DFT results

We ran PBEsol with the coupling to phonons on SrRuB (P4/nmm) and found that its electronic heat capacity coefficient γel is 5.55 mJ/(mol K²).
When inverse perovskite Sc3InN is calculated with PBEsol with the coupling to phonons, the electronic heat capacity coefficient γel is 6.25 mJ/(mol K²).